First-principles data

formula & space group & functional & V$_{zz}$(Rb) [×10²¹ V/m²] & asymmetry parameter of the electric field gradient at Rb & absolute value of the nuclear quadrupole coupling constant of rubidium [MHz] & position of the highest-frequency peak in the rubidium NQR spectrum [MHz] & V$_{zz}$(Ag) [×10²¹ V/m²] & asymmetry parameter of the electric field gradient at Ag \\
\hline
RbAgPdF5 & Imma & r2SCAN & -3.51 & 0.45 & 11.3 & 5.85 & 13.9 & 0.01 \\